Computed values

Compound & Symmetry & Theory & Remark & Single-crystal elastic constant C11 [GPa] & Single-crystal elastic constant C12 [GPa] & Single-crystal elastic constant C13 [GPa] & Single-crystal elastic constant C22 [GPa] & Single-crystal elastic constant C23 [GPa] & Single-crystal elastic constant C33 [GPa] \\
\hline
tin(II) fluoride (SnF$_2$) & No. 9 & r2SCAN+rVV10 & elastically unstable & 27.7 & 8.9 & 10.3 & 26.4 & 13.6 & 31.8 \\